DFT results

Q: What does r2SCAN+rVV10 give for hexagonal Zr2Ho3Sb3 in P6_3/mcm?
A: The mean formation energy of a set of vacancies is 2.24 eV.

Task: estimate the r²SCAN result for CaCu2Al3 in P6/mmm.
Answer: mean formation energy of a set of vacancies 1.48 eV

Q: What does r²SCAN give for orthorhombic Ni3Zr2 in Cmcm?
A: The mean formation energy of a set of vacancies is 1.01 eV.

Task: estimate the r²SCAN result for Ho2ZrOs2Si3 in Cmcm.
Answer: mean formation energy of a set of vacancies 2.25 eV